DFT results

Calculations on monoclinic Cs2Hg3I8 (Cm, no. 8) with MS2 yield a unit-cell volume of 1256 Å³ and a number of atoms in the cell of 26.
With DFT (r2SCAN), we obtain for monoclinic ordered ZnSn0.5Si0.5N2 (Pc, no. 7) a unit-cell volume of 188.5 Å³ and a number of atoms in the cell of 16.
Calculations on orthorhombic ordered Sc0.5In0.5N (Pmmn, no. 59) with DFT (r2SCAN) yield a unit cell volume of 96.62 Å³ and a number of atoms in the cell of 8.
Calculations on cubic CoNi3Si8 (Pm-3m, no. 221) with DFT-LDA yield a volume of the unit cell (Z = 1) of 151.2 Å³.
Calculations on orthorhombic PbThF6 (Pmn21, no. 31) with r2SCAN+rVV10 yield a volume of the conventional unit cell (Z = 2) of 232.0 Å³.
Calculations on cubic Ga4P3Bi (P-43m, no. 215) with DFT (r2SCAN) yield a unit cell volume (8 atoms) of 182.0 Å³.
With DFT (PBEsol), we obtain for CsCu2Br3 (Cmcm) a volume of the conventional unit cell (Z = 4) of 696.8 Å³.
With DFT (PBE), we obtain for WC-type niobium nitride (P-6m2, no. 187) a volume of the unit cell (2 atoms) of 21.87 Å³.
Calculations on GdHgCd (P63/mmc) with DFT (PBE) yield a unit-cell volume of 150.5 Å³ and a number of formula units Z of 2.
With r2SCAN+D3, we obtain for tetragonal BaMn2P2 (I4/mmm, no. 139) a volume of the unit cell (Z = 2) of 208.5 Å³.
Calculations on cubic CsSnBr3 (Pm-3m) with DFT (PBE) yield a unit cell volume of 203.5 Å³ and a number of atoms in the cell of 5.
With r2SCAN+D3(BJ), we obtain for rhombohedral ZrSe2 (zirconium diselenide) (R-3m, no. 166) a unit-cell volume (hexagonal axes) of 235.9 Å³ and a number of formula units Z of 3.
With PBE+D3(BJ), we obtain for CaCl2-type calcium bromide (Pnnm, no. 58) a unit cell volume of 191.6 Å³, a number of formula units Z of 2 and a volume per atom of 31.93 Å³.
Calculations on BaCuSi (P213) with DFT (r2SCAN) yield a unit cell volume (Z = 4) of 289.8 Å³.
Calculations on WMo (Fd-3m) with DFT (r2SCAN) yield a volume of the unit cell of 252.3 Å³, a number of formula units Z of 8 and a volume per atom of 15.77 Å³.
Calculations on rhombohedral Na4CdP2 (R-3m, no. 166) with r2SCAN+rVV10 yield a conventional cell volume (hexagonal axes) of 544.7 Å³ and a number of formula units Z of 3.
Calculations on tetragonal SrAg2GeS4 (I-42m, no. 121) with DFT (r2SCAN) yield a unit cell volume (Z = 2) of 361.0 Å³ and a volume per atom of 22.56 Å³.
With GFN1-xTB (tight binding), we obtain for hexagonal SnSi5 (P-6m2, no. 187) a unit cell volume of 280.8 Å³ and a number of formula units Z of 2.
With DFT (r2SCAN), we obtain for ScAsTe (P4/nmm) a unit-cell volume of 134.1 Å³ and a number of atoms in the cell of 6.
Calculations on hexagonal HfNbN2 (P-6m2, no. 187) with DFT (PBE) yield a volume of the unit cell of 44.81 Å³, a number of formula units Z of 1 and a volume per atom of 11.20 Å³.
With DFT (r2SCAN), we obtain for Ba2PdAuIn4 (Amm2) a unit cell volume (Z = 2) of 450.2 Å³.
With hybrid DFT (HSE06), we obtain for trigonal Al2Ge3As4 (P-3m1, no. 164) a unit cell volume (9 atoms) of 209.8 Å³ and a volume per atom of 23.31 Å³.
Calculations on trigonal KGeBiI6 (P312, no. 149) with DFT (r2SCAN) yield a conventional cell volume of 406.5 Å³ and a number of atoms in the cell of 9.
Calculations on MgSc2C (R-3m) with DFT (PBEsol) yield a cell volume (hexagonal axes, Z = 3) of 225.4 Å³ and a volume per atom of 18.78 Å³.
With r2SCAN+D3(BJ), we obtain for monoclinic HfRuI2Br4 (C2/m, no. 12) a cell volume (Z = 2) of 505.7 Å³.
With r2SCAN+D3(BJ), we obtain for monoclinic ordered Al0.125In0.625Ga0.25Te0.5Se0.5 (Pm, no. 6) a unit cell volume (16 atoms) of 490.5 Å³.
Calculations on hexagonal YAgO2 (P63/mmc, no. 194) with MACE-MPA-0 (machine-learned potential) yield a cell volume V of 137.5 Å³ and a number of atoms in the cell of 8.
Calculations on cubic Rb4KZn3F12 (Im-3m, no. 229) with DFT (r2SCAN) yield a unit cell volume (Z = 2) of 616.8 Å³.
With hybrid DFT (HSE06), we obtain for tetragonal ordered CdS0.5Te0.25Se0.25 (I-4, no. 82) a unit cell volume (16 atoms) of 457.7 Å³.
Calculations on MgBeSnPbP2As2 (P1) with HISS+SOC yield a volume of the conventional unit cell of 188.7 Å³ and a number of formula units Z of 1.
Calculations on cubic Ba2YNbO6 (BYNO) (Fm-3m, no. 225) with DFT (PBE) yield a cell volume V of 615.8 Å³ and a number of formula units Z of 4.
With r2SCAN+D4, we obtain for hexagonal Ge2Sb2Te5 (P-3m1) a volume of the conventional unit cell (Z = 1) of 283.1 Å³ and a volume per atom of 31.46 Å³.